We ran r2SCAN+rVV10 shifted to the HSE06 gap on Gd2Sc2BI5 (space group C2/m) and found that its long-wavelength index of refraction is 3.84, its high-frequency dielectric constant ε∞ is 14.7, its index of refraction at 589 nm is 2.41, its birefringence in the long-wavelength limit is 2.238, its 589 nm birefringence is 0.958 and its direct absorption onset at α = 1 μm⁻¹ is 0.46 eV.
We ran HSE on Li3BaYMg2Sb4 (space group P3m1) and found that its computed energy gap is 0.73 eV.
We ran HSE06+SOC on electrons in Y2C3 (space group I-43d) and found that its thermopower at room temperature for a doping level of 1e+18 cm⁻³ is -11 μV K⁻¹, its thermopower at room temperature for a doping level of 1e+19 cm⁻³ is -11 μV K⁻¹, its thermopower at room temperature for a doping level of 1e+20 cm⁻³ is -17 μV K⁻¹ and its thermopower at room temperature for a doping level of 1e+21 cm⁻³ is -31 μV K⁻¹.
When Ba(i) in hexagonal perovskite Ba5Ta4O15 is calculated with r2SCAN with HSE06 band edges, the (0/1+) charge transition level above the VBM is 4.52 eV and the (0/1+) charge transition level below the CBM is 0.01 eV.
We ran r²SCAN on a (010) slab of intermetallic Fe7Co (space group C2/m) (outermost layer Fe7Co, subsurface Fe7Co) and found that its mean in-plane tensile surface stress is 2.0 N/m.
We ran r²SCAN on intermetallic Pd5Pt4Zn4 (space group I4/m) and found that its modulus of rigidity (G) is 48.7 GPa, its elastic modulus (E) is 134 GPa, its Poisson ratio (ν) is 0.38, its volumetric mass density is 13.9 g/cm³, its modulus of hydrostatic compression is 189 GPa and its universal anisotropy is 2.0.
We ran HSE on Cs3ClF6 (space group Immm) and found that its computed minimum direct energy gap is 4.27 eV and its computed band gap including spin-orbit coupling is 4.22 eV.
When a (21-31) slab of La3IrO6 (lanthanum iridium oxide) (space group R-3) is calculated with r²SCAN, the work function is 3.62 eV.
When V4Mn2Zn3C3 (space group C2/c) is calculated with r²SCAN, the saturation magnetic polarisation Js is 0.41 T and the electron spin polarisation at εF is -11 %.
We ran MS2 on intermetallic Mo2Ru (space group I4/mmm) and found that its mean density of states in a window of roughly ±0.2 eV centred on EF is 1.151 states/eV per atom and its Fermi velocity averaged over the Fermi surface is 4.271 10⁵ m/s.
When amorphous InGaSnZnOx (In:Ga:Sn:Zn = 72:12:9:7) is calculated with r2SCAN+rVV10 (remark: a learned potential made the glass; this method failed its lab check; its conductivities tend to be low), the vibrational thermal conductivity at 600 K in the Allen–Feldman model is 0.864 W/m-K.
When Zn2GeSiAs4 (space group I-42m) (temperature: 300 K) is calculated with r²SCAN, the force from third-order IFCs as % of that from second-order IFCs at classical thermal displacements is 17, the percentage of the inverse lifetime of heat-carrying phonons due to four-phonon collisions is 10 and the coherence contribution to lattice thermal conductivity in percent is 1.
When BSe (space group R-3m) (at 1.5 GPa) is calculated with N12, the computed energy gap is 1.60 eV.
We ran r²SCAN on Ca4YO(BO3)3 (space group Cm) (at 300 K) and found that its thermal-conductivity-weighted median phonon group velocity is 2.8 km s⁻¹.
When Er6Zn23Ge (erbium zinc germanide) (space group Fm-3m) is calculated with r²SCAN, the density of states at the Fermi energy is 0.35 per eV per atom.
When MgCd2STe2 (space group I-4m2) is calculated with GGA-PBEsol (remark: without LO-TO splitting), the highest Γ-point phonon frequency is 285 cm^-1.
We ran r2SCAN+rVV10 on amorphous Si-Zr-O (cation ratio Si:Zr = 89:11) (remark: a learned potential made the glass; the cells have voids) and found that its electronic contribution to the dielectric constant is 2.30 and its ε_static is 4.58.
We ran r2SCAN with HSE06 band edges on Va(Se) in Cu2BeSiSe4 (space group I-42m) (in the growth environment that most promotes this defect) and found that its formation energy ΔEf with the Fermi level at the center of the bandgap is 2.03 eV.
When intermetallic Nb2FePdSn2 (space group I-42d) is calculated with r²SCAN, the highest LO frequency of the IR-active modes is 308 cm^-1.
We ran r2SCAN+rVV10 with HSE06 band edges on N(S) in Cd3Se2S (space group Cc) (in the growth environment that most promotes this defect) and found that its formation energy ΔEf with the Fermi level at the center of the bandgap is 2.89 eV.
When a neutral Pd-on-La antisite in La2Ir3PdAl4 (space group P-4m2) (40-atom cell) is calculated with r²SCAN, the mean density of states in a window of roughly ±0.4 eV centred on EF is 0.522 states/eV per atom.
We ran GGA-PBEsol on intermetallic YScPdPt (space group Amm2) and found that its minimum optical phonon frequency ω_min at the Γ point (imaginary modes negative) is 86.55 cm^-1, its electron-phonon mass enhancement parameter λ is 0.309 and its mean free path of electrons at room temperature is 6.667 nm.
When ordered Sn0.5Ge0.5Se (space group Pmn2_1) (temperature: 600 K) is calculated with r2SCAN+rVV10, the frequency ω at which the normalized cumulative κL of 100 nm grains reaches 50% is 47 cm^-1 and the frequency ω at which the normalized cumulative κL of 100 nm grains reaches 90% is 106 cm^-1.
When the junction between AgNb0.75Ta0.25O3 and SrSnO3, strained to AgNb0.75Ta0.25O3 (001) is calculated with a dielectric-dependent hybrid+SOC, the valence band discontinuity ΔEv (positive if higher in AgNb0.75Ta0.25O3) is 1.413 eV, the computed energy gap of AgNb0.75Ta0.25O3 is 2.465 eV and the computed energy gap of SrSnO3 is 4.663 eV.
When a vacancy of Ge next to a vacancy of Ge in zinc-blende SiGe (space group F-43m) (an ordered alloy) is calculated with HSE (remark: v_Ge–v_Ge(-1) can rearrange into a lower defect; v_Ge(-1) can rearrange into a lower defect), the Eb for Fermi level in the middle of the gap (positive = bound) is 1.73 eV.
When LiAlB2O5 (space group C2/c) is calculated with r²SCAN, the elastic stiffness constant C11 is 71.4 GPa, the elastic stiffness constant C12 is 60.6 GPa, the elastic stiffness constant C13 is 36.4 GPa, the elastic stiffness constant C22 is 85.6 GPa, the elastic stiffness constant C23 is 28.1 GPa and the elastic stiffness constant C33 is 154 GPa.
We ran r²SCAN on Hf8RhPd3 (space group P4/mmm) and found that its spectral width of the indefinite-permittivity range is 0.00 eV and its mean imaginary part of the interband dielectric function from 800 to 2500 nm is 29.
When Hf3Br2Cl4 (space group P3m1) (-1.5% biaxial strain in the (0001) plane) is calculated with rev-vdW-DF2, the harmonic mean of the directional hole effective masses is 0.542 mₑ, the energy difference ΔE with respect to the unstrained lattice is 5.769 meV/atom and the average in-plane normal stress (+ tensile, − compressive) is -2.659 GPa.
When Sr3CaCl4F4 (space group P4mm) is calculated with r²SCAN, the splitting of the top two valence bands is 0.00 eV.
We ran r²SCAN on AuSb2 in contact with 4H-SiC (000-1) and found that its interfacial energy is 1.66 J/m2.
We ran r²SCAN on Cr4N (chromium nitride) (space group I4_1md) and found that its partial DOS of Cr 3d states at EF per eV and Cr atom is 0.46 and its partial DOS of N 2p states at EF per eV and N atom is 0.067.
When PdGa2Se4 (palladium gallium selenide) (space group C2/m) is calculated with r2SCAN+rVV10, the E_f is -0.59 eV/atom.